DFT results

Q: What does OFR2 give for trigonal IrAgCuAl5 (P3m1)?
A: The cell volume V is 123.4 Å³, the number of formula units Z is 1 and the volume per atom is 15.43 Å³.

Q: What does GGA-PBEsol give for orthorhombic Mg5Rh6Sn (Cmmm)?
A: The unit cell volume is 357.0 Å³ and the number of formula units Z is 2.

Task: estimate the TM result for tetragonal MgInSnPb (P4mm).
Answer: unit-cell volume (4 atoms) 101.9 Å³

Task: estimate the r²SCAN result for rhombohedral SmAg3In2 (R3m).
Answer: volume of the unit cell (hexagonal axes, 18 atoms) 393.3 Å³

Q: What does GGA-PBE give for hexagonal KMgAs (P6_3/mmc)?
A: The volume of the conventional unit cell is 181.9 Å³ and the number of formula units Z is 2.

Task: estimate the r²SCAN result for trigonal Sc2CuGa3 (P3m1).
Answer: unit cell volume 103.1 Å³, number of formula units Z 1 and volume per atom 17.18 Å³

Task: estimate the GGA-PBEsol result for tetragonal LaTi2Zn4 (I4/mmm).
Answer: unit cell volume (Z = 2) 241.3 Å³

Task: estimate the GGA-PBEsol result for Ag2CuS2 (P21/c).
Answer: cell volume V 173.1 Å³, number of atoms in the cell 10 and volume per atom 17.31 Å³

Task: estimate the LDA result for monoclinic SnCSi (C2/m).
Answer: volume of the conventional unit cell (Z = 4) 197.1 Å³

Task: estimate the PET-MAD-S 1.6+D3(BJ) (machine-learned potential) result for CsCl-type RbI (Pm-3m).
Answer: conventional cell volume (Z = 1) 83.79 Å³

Q: What does LDA give for trigonal Mg2SSe (P3m1)?
A: The cell volume V (4 atoms) is 93.97 Å³.

Q: What does GGA-PBEsol give for HfZr2Pt2NiAl3 (Amm2)?
A: The cell volume is 301.0 Å³, the number of formula units Z is 2 and the volume per atom is 16.72 Å³.

Task: estimate the PBEsol+D3(BJ) result for monoclinic Be2ZnSe3 (Cc).
Answer: cell volume 433.3 Å³ and number of atoms in the cell 24

Q: What does r²SCAN give for monoclinic CuUVO6 (P2_1/c)?
A: The cell volume V is 595.8 Å³, the number of atoms in the cell is 36 and the volume per atom is 16.55 Å³.

Task: estimate the r²SCAN result for tetragonal Mn2Pt3Ni3 (P4mm).
Answer: unit-cell volume 105.7 Å³ and number of formula units Z 1

Q: What does r²SCAN give for Zr2ZnGe2 (C2/m)?
A: The conventional cell volume is 355.8 Å³, the number of atoms in the cell is 20 and the volume per atom is 17.79 Å³.

Task: estimate the PET-OMat-S (machine-learned potential) result for orthorhombic In2BiS (Fddd).
Answer: unit-cell volume (32 atoms) 880.0 Å³ and volume per atom 27.50 Å³

Q: What does HSE give for tetragonal Zn2ScPN4 (I-4)?
A: The cell volume (16 atoms) is 182.1 Å³ and the volume per atom is 11.38 Å³.

Q: What does GGA-PBEsol give for rhombohedral CsO3Br (R3m)?
A: The conventional cell volume (hexagonal axes) is 294.2 Å³ and the number of formula units Z is 3.

Task: estimate the rVV10 result for rhombohedral GePb2C2 (R3m).
Answer: unit cell volume (hexagonal axes) 674.5 Å³, number of formula units Z 6 and volume per atom 22.48 Å³

Q: What does PET-OMat-S (machine-learned potential) give for YRu2Li3 (P6/mmm)?
A: The volume of the unit cell is 98.25 Å³ and the number of atoms in the cell is 6.

Q: What does r²SCAN give for rhombohedral SrCa3Zr4O12 (R3)?
A: The conventional cell volume (hexagonal axes) is 806.4 Å³ and the number of atoms in the cell is 60.

Q: What does SG4 give for rhombohedral CdMgSeTe (R3m)?
A: The volume of the unit cell (hexagonal axes) is 361.9 Å³ and the number of atoms in the cell is 12.

Task: estimate the LDA result for rhombohedral KAgF6 (R-3m).
Answer: volume of the conventional unit cell (hexagonal axes, 24 atoms) 320.1 Å³ and volume per atom 13.34 Å³